First-principles data

BEEF-vdW run on BaZn₂ (C2/c) finished: volume of the conventional unit cell (Z = 4) = 332.6 Å³, volume per atom = 27.72 Å³
HSE run on CaTa₂O₆ (P4/mmm) finished: cell volume V (Z = 1) = 120.4 Å³
PET-MAD-S 1.6 (machine-learned potential) run on InGa₃Al₂Sb₆ (Cm) finished: volume of the conventional unit cell (Z = 2) = 722.0 Å³
PET-MAD-S 1.6 (machine-learned potential) run on Ba₂TlTaO₆ (Fm3̄m) finished: cell volume V (40 atoms) = 600.5 Å³, volume per atom = 15.01 Å³
PET-OMat-S (machine-learned potential) run on Al₆N₅P (P3m1) finished: cell volume V (12 atoms) = 142.6 Å³
r²SCAN run on Ti₂Si₂O₇ (C2/m) finished: unit-cell volume = 242.9 Å³, number of atoms in the cell = 22, volume per atom = 11.04 Å³
vdW-DF2 run on 3R-WSe₂ finished: unit cell volume (hexagonal axes, Z = 3) = 213.8 Å³
rSCAN run on Cs₂Ag₂TiS₄ (C222) finished: cell volume = 507.7 Å³, number of atoms in the cell = 18
GGA-PBE run on TiCoIrAl (Pmmm) finished: unit cell volume = 54.27 Å³, number of formula units Z = 1
GFN1-xTB (tight binding) run on MoNbS₂Se₂ (P3m1) finished: unit cell volume = 105.9 Å³, number of atoms in the cell = 6
GGA-PBEsol run on TiNbV2N4 (P4/mmm) finished: unit-cell volume = 74.08 Å³, number of formula units Z = 1, volume per atom = 9.261 Å³
GGA-PBEsol run on BaCuGa2 (Cmcm) finished: unit-cell volume = 352.7 Å³, number of atoms in the cell = 16